First-principles data

| formula | space group | theory | result |
|---|---|---|---|
| Ba2AuZn3Ge4 | P-4m2, #115 | r2SCAN meta-GGA | conventional cell volume (Z = 1) 219.0 Å³ |
| HgSnS | P3m1, #156 | r2SCAN+rVV10 | conventional cell volume 86.34 Å³; number of formula units Z 1 |
| Li2TiCrSe4 | P2/m | DFT (PBEsol) | conventional cell volume (Z = 1) 145.0 Å³ |
| FeCo5Ge3 | P63/mcm | r2SCAN meta-GGA | conventional cell volume (Z = 2) 209.5 Å³; volume per atom 11.64 Å³ |
| MgAg2Cd | Fm-3m, #225 | DFT-LDA | conventional cell volume 273.0 Å³; number of atoms in the cell 16 |
| Ge4Si3C | Cm, #8 | r2SCAN meta-GGA | conventional cell volume (Z = 2) 303.6 Å³; volume per atom 18.97 Å³ |
| Y2Si3Ge | C2221, #20 | r2SCAN meta-GGA | conventional cell volume (24 atoms) 475.3 Å³ |
| GaTeI | Pnnm, #58 | r2SCAN+rVV10 | conventional cell volume 415.9 Å³; number of formula units Z 4 |
| Ta4Nb2C5N | Cm | DFT (PBEsol) | conventional cell volume (24 atoms) 268.8 Å³ |
| IrO(NO3)2 | Cmcm, #63 | r2SCAN+rVV10 | conventional cell volume 468.4 Å³; number of formula units Z 4 |
| Sr2CuSbO6 | Fm-3m, #225 | r2SCAN+U | conventional cell volume 488.4 Å³; number of formula units Z 4 |
| Sc3V3N8 | P-6 | PET-OMAD-S (machine-learned potential) | conventional cell volume 199.2 Å³; number of formula units Z 1; volume per atom 14.23 Å³ |
| K4MgNi3F12 | Im-3m | PBE+U | conventional cell volume 535.2 Å³; number of atoms in the cell 40 |
| Nb2CrMn3Co6 | C2/m | DFT (PBEsol) | conventional cell volume (24 atoms) 292.8 Å³ |
| Ta2W3 | R-3m, #166 | OFR2 | conventional cell volume (hexagonal axes) 245.9 Å³; number of formula units Z 3; volume per atom 16.39 Å³ |
| W3C | Pnma | PET-OMat-S (machine-learned potential) | conventional cell volume 211.0 Å³; number of formula units Z 4 |